Simulation summary

According to HSE06, sulvanite Cu3NbTe4 (space group P-43m) has a calculated Eg^dir of 2.01 eV and a calculated band gap with SOC of 1.41 eV.

At the HSE06 level, ZnCs3Br5 (space group I4/mcm) shows a calculated Eg^dir of 5.07 eV, a calculated band gap with SOC of 4.91 eV and a calculated SOC-corrected minimum direct gap of 4.91 eV.

At the r²SCAN+rVV10 level, La(H2PO2)3·H2O (space group P-1) shows a calculated Eg^dir of 5.76 eV.

According to HSE06, NiCl2·2H2O (space group C2/m) has a calculated Eg^dir of 4.69 eV.

According to HSE06, SnZnSbP (space group Cc) has a calculated Eg^dir of 0.93 eV.

According to HSE06, TaAsO4 (space group C2/m) has a calculated Eg^dir of 4.76 eV, a calculated band gap with SOC of 4.68 eV and a calculated SOC-corrected minimum direct gap of 4.72 eV.

According to GW (G0W0@r²SCAN), PdCdF6 (space group R-3) has a calculated Eg^dir of 5.10 eV, a QP weight at the VBM of 0.74, a spectral weight of the quasiparticle peak at the CBM of 0.76, a calculated band gap with SOC of 5.09 eV and a calculated SOC-corrected minimum direct gap of 5.09 eV.

According to HSE06, IrN2 (space group P21/c) has a calculated Eg^dir of 1.75 eV.

At the r²SCAN+rVV10 level, Fr6PoO6 (space group R-3) shows a calculated Eg^dir of 1.52 eV, a calculated band gap with SOC of 1.52 eV and a calculated SOC-corrected minimum direct gap of 1.52 eV.

At the HSE06 level, ZnGeSe2 (space group R3m) shows a calculated Eg^dir of 1.72 eV and a calculated band gap with SOC of 1.55 eV.

According to r²SCAN+rVV10, ZrIn2Br6 (space group P2_1/c) has a calculated Eg^dir of 2.06 eV.

At the HSE06 level, TiMg2GeO6 (space group R3) shows a calculated Eg^dir of 5.08 eV and a calculated band gap with SOC of 5.02 eV.